Calculated properties

compound & space group & functional & conventional cell volume (hexagonal axes) [Å³] & number of formula units Z \\
\hline
Zr4C2PO & R-3m & r2SCAN meta-GGA & 340.0 & 3 \\